When orthorhombic Cd<sub>4</sub>S<sub>2</sub>SeTe (Pmmm) is calculated with PBEsol, the unit cell volume is 179.0 Å³, the number of atoms in the cell is 8 and the volume per atom is 22.38 Å³.

We ran r2SCAN+U on tetragonal CuCr<sub>2</sub>O<sub>4</sub> (I4<sub>1</sub>/amd) and found that its unit-cell volume is 285.3 Å³ and its number of atoms in the cell is 28.

We ran PBEsol on monoclinic SrSnO<sub>3</sub> (C2/m) and found that its unit cell volume is 297.3 Å³ and its number of formula units Z is 4.

We ran r2SCAN on hexagonal NaBC (P6<sub>3</sub>/mmc) and found that its unit-cell volume (Z = 2) is 56.72 Å³.

We ran r2SCAN+rVV10 on PbCrO4 (P21/c) and found that its cell volume is 343.4 Å³, its number of atoms in the cell is 24 and its volume per atom is 14.31 Å³.

When hexagonal Ta<sub>2</sub>PtGa<sub>3</sub> (P6<sub>3</sub>/mmc) is calculated with r2SCAN, the unit-cell volume is 184.1 Å³, the number of formula units Z is 2 and the volume per atom is 15.34 Å³.

We ran r2SCAN on triclinic AgBi<sub>3</sub>Ge<sub>6</sub>O<sub>18</sub> (P1) and found that its volume of the conventional unit cell (28 atoms) is 420.3 Å³ and its volume per atom is 15.01 Å³.

When TiRhNi4 (F-43m) is calculated with optB88-vdW, the cell volume V (24 atoms) is 289.7 Å³ and the volume per atom is 12.07 Å³.

We ran r2SCAN on Re3CN (R3m) and found that its unit cell volume (hexagonal axes) is 334.8 Å³ and its number of formula units Z is 6.

We ran r2SCAN on orthorhombic Ce<sub>8</sub>Pt<sub>2</sub>ZrO<sub>20</sub> (Cmmm) and found that its conventional cell volume is 817.8 Å³ and its number of atoms in the cell is 62.

When triclinic Se<sub>3</sub>S (P1) is calculated with r2SCAN+D3(BJ), the cell volume (4 atoms) is 113.4 Å³.

We ran r2SCAN+U on orthorhombic Ba<sub>4</sub>Co<sub>3</sub>O<sub>9</sub> (Imm2) and found that its cell volume V is 460.8 Å³ and its number of atoms in the cell is 32.

We ran r2SCAN+rVV10 on tetragonal Sr<sub>3</sub>Sn<sub>2</sub>O<sub>5</sub>S<sub>2</sub> (I4/mmm) and found that its conventional cell volume (24 atoms) is 392.4 Å³ and its volume per atom is 16.35 Å³.

When rhombohedral CdMnTe<sub>2</sub> (R3m) is calculated with PBE (remark: not the ground state), the unit cell volume (hexagonal axes, Z = 3) is 408.3 Å³ and the volume per atom is 34.03 Å³.

We ran BLYP on orthorhombic OsB<sub>2</sub> (Pmmn) and found that its volume of the conventional unit cell (Z = 2) is 57.48 Å³.

When cubic MgSn<sub>4</sub>S<sub>8</sub> (F-43m) is calculated with r2SCAN, the conventional cell volume is 1228 Å³ and the number of formula units Z is 4.

We ran vdW-DF3-opt2 on tetragonal Fe<sub>3</sub>P (I-4) and found that its conventional cell volume (32 atoms) is 349.4 Å³.

When monoclinic HoNbO<sub>4</sub> (P2/c) is calculated with r2SCAN, the unit-cell volume (Z = 2) is 144.4 Å³.

We ran r2SCAN on TiCr2 (Fd-3m) and found that its volume of the conventional unit cell is 317.8 Å³ and its number of atoms in the cell is 24.

We ran EAM (force field) on Co4PdPt3 (I4/mmm) and found that its volume of the unit cell is 206.5 Å³ and its number of formula units Z is 2.

When orthorhombic LiCu<sub>2</sub>O<sub>2</sub> (Cmcm) is calculated with r2SCAN, the conventional cell volume is 193.4 Å³, the number of formula units Z is 4 and the volume per atom is 9.670 Å³.

When monoclinic ZrTiSi<sub>2</sub> (P2<sub>1</sub>/m) is calculated with PET-OMat-S (machine-learned potential), the cell volume V (8 atoms) is 131.5 Å³.

When monoclinic ZnWO<sub>4</sub> (P2/c) is calculated with r2SCAN+rVV10, the volume of the unit cell is 130.1 Å³ and the number of atoms in the cell is 12.

When cubic In<sub>4</sub>As<sub>3</sub>Sb (P-43m) is calculated with PBEsol, the unit cell volume is 238.6 Å³ and the number of atoms in the cell is 8.